[PET-OMAD-S (machine-learned potential)] Ti₃BPb (Pm3̄m, #221): heat of formation = -0.4 eV per atom
[DFT (r2SCAN)] antifluorite Na2S (Fm-3m): ρ_calc = 1.88 g cm⁻³, energy above the convex hull of competing phases = -602 meV per atom, cohesive energy (E_coh) = 2.98 eV per atom; vs measured: density = 1.86 g/cm³ (298 K), cohesive energy = 2.94 eV per atom (heats of formation)
[r2SCAN+rVV10] CaSn3F8 (Ia-3): volume = 18 A^3/atom
[r2SCAN+rVV10] cubic perovskite CsSnCl₃: ρ_calc = 3.53 g cm⁻³, energy above the convex hull of competing phases = 27 meV per atom, cohesive energy (E_coh) = 3.33 eV per atom; vs measured: CsSnCl3 (monoclinic, P21/c): density = 3.46 g/cm³ (single crystal, X-ray density)
[DFT (PBEsol)] zinc-blende BeTe, (001) plane strained biaxially by +1.5%: volume = 22 A^3/atom
[DFT (r2SCAN)] PdAuAl₄ (R3̄m, #166): heat of formation = -0.6 eV per atom
[r2SCAN+rVV10] SrMgGe (Pnma, #62): largest principal effective mass of holes = 0.53 m_0, separation ΔE between the top valence band and the next lower band at the hole band edge = 0.21 eV, smallest splitting between the lowest and next conduction bands near the conduction band minimum = 0.17 eV, minimum VB1–VB2 splitting over states near the VBM = 0.00 eV, heavier-carrier mean m* = 0.41 m_0, contrast in directionality between electrons and holes = 12.0
[HSEsol] K₄ZnP₂ (R3̄m, #166): calculated E_gap = 1.6 eV
[DFT (r2SCAN)] RbIO3 (R3m): heat of formation = -1.0 eV per atom
[DFT (PBE)] BaCu₂O₄ (I4₁/a, #88): ρ_calc = 5.67 g cm⁻³, energy above the convex hull of competing phases = -19 meV per atom, cohesive energy (E_coh) = 4.28 eV per atom
[r2SCAN+U] Ba2CoFeO6 (C2/m): heat of formation = -2.0 eV per atom
[DFT (r2SCAN)] B32 LiZn: phonon-limited resistivity at 300 K along the most conductive direction (r2SCAN) = 7.46 μΩ·cm, resistivity anisotropy ρ_max/ρ_min (r2SCAN) = 1, r2SCAN electron-phonon resistivity at 77 K in the Ziman approximation = 1.10 μΩ·cm, r2SCAN relative temperature coefficient of the electron-phonon resistivity, d(ln ρ)/dT, at 300 K = 0.38 % per K, Drude scattering time τ at 300 K = 10.1 fs, r2SCAN plasma frequency = 8.08 eV